DFT results

According to VASP (PBE), Au/Pd(100) (ε = −2%, T = 370 K, F = 0.3 ML/s) has a diffusion barrier on the terrace of 0.552 eV, a total barrier for downward step crossing of 0.488 eV, a log10 island density (cm^-2) of 12.38, a bare seed fraction at 1 ML of 1.70 % and an atoms embedded in the seed layer by exchange of 0.0 %.
According to PBE, silver deposited at 0.5 monolayers per second on the (100) face of silver at 300 K has a diffusion barrier on the terrace of 0.434 eV and a total barrier for downward step crossing of 0.500 eV.